Calculated properties

With r2SCAN meta-GGA, we obtain for O5Sn2Zn (space group #63) (remark: without LO-TO splitting) a highest optical phonon frequency at Γ of 751 cm^-1.
With r2SCAN meta-GGA, we obtain for CF2N2Sr2 (space group #164) a pressure derivative of the band gap of 51.0 meV/GPa, a calculated hydrostatic deformation potential of the gap (dE_g/dlnV) of -3.40 eV, a calculated volume deformation potential of the minimum direct band gap of -3.40 eV and a bulk modulus B of 66.6 GPa.
With r2SCAN meta-GGA, we obtain for AuCa3Ga2 (space group #65) a principal EFG component Vzz at the Ga site of -0.69 ×10²¹ V/m², an EFG asymmetry (Ga) of 0.48, an unsigned quadrupole coupling constant (QCC) of Ga of 2.85 MHz and a max. NQR freq. (Ga) of 1.48 MHz.
Calculations on Zn on Ga's site in wurtzite GaN (space group P63mc) with r2SCAN meta-GGA yield an E(1-/0) - E_VBM of 0.20 eV. Measurements on GaN (P63mc) find a defect level above the valence band of 0.48 eV (for Zn, acceptor, one of several Zn levels).
With r2SCAN+rVV10 with HSE06 band edges, we obtain for Ba vacancy in Ba2MgAs2 (space group Cmc21) (site 4a at 0 0.04 0, in the growth that favours it most) a formation energy in the -1 charge state with the Fermi level at the valence band maximum of 3.43 eV and a formation energy in the -2 charge state with the Fermi level at the valence band maximum of 3.67 eV.
With r2SCAN meta-GGA, we obtain for Mn3Pd5Sn2 (space group R-3m) a total DOS at the Fermi energy calculated with SOC of 0.41 per eV per atom.
With HSE06 hybrid DFT, we obtain for CaCs4I6 (space group #167) a calculated energy gap of 4.90 eV.
Calculations on Fd-3m SrPd2(100) on Pnma CaZrO3(010), fit 2 with r2SCAN+rVV10 (remark: this method failed a lab check: work of separation) yield an interfacial work of separation of 1.44 J/m2.
Calculations on CsMnO8Tc2 (space group #12) with HSE06 hybrid DFT yield a calculated energy gap of 0.00 eV.
With r2SCAN meta-GGA, we obtain for Ta2Ru3Ge2 (space group R3m) a density-of-states mass of conduction electrons of 0.73 m_e, an effective conduction band density of states (300 K) of 1.6e+19 cm^-3, an energy separation between the two lowest conduction bands of 0.70 eV, a hole effective mass mp* of 0.53 m_e, a hole DOS mass mdh of 1.3 m_e and a valence band effective density of states Nv at 300 K of 3.7e+19 cm^-3.
With r2SCAN meta-GGA, we obtain for CdLa2O2Se2 (space group #137) a hole eff. mass (ab plane) of 0.74 m_e and a hole effective mass along [001] of 4.2 m_e.
Calculations on Al4AsP3 (space group #38) (biaxial ε∥ = -4.5%, (010) plane) with GGA-PBEsol (remark: without LO-TO splitting) yield a highest optical phonon frequency at Γ of 460 cm^-1.